Calculated properties

formula, space group, method, result
ordered Hf0.5Ti0.5O2, I-4m2, DFT-PBEsol, volume of the unit cell 150.8 Å³; number of atoms in the cell 12
C54-titanium disilicide, -, DFT-PBE, volume of the unit cell 341.8 Å³; number of formula units Z 8
NiSb2, Pnnm, r2SCAN+rVV10, volume of the unit cell (Z = 2) 125.2 Å³
LuN8Sc5W, Immm, DFT-r2SCAN, volume of the unit cell (30 atoms) 364.2 Å³
Mg2TiCd, P4/mmm, WC, volume of the unit cell (4 atoms) 76.63 Å³
K2PbI4, C2/m, DFT-r2SCAN, volume of the unit cell 620.2 Å³; number of formula units Z 2
Co5Ni3Pt2, P3m1, PET-OMat-S (machine-learned potential), volume of the unit cell 120.9 Å³; number of formula units Z 1; volume per atom 12.09 Å³
AgMgPtZr, F-43m, HISS+SOC, volume of the unit cell (16 atoms) 286.3 Å³; volume per atom 17.89 Å³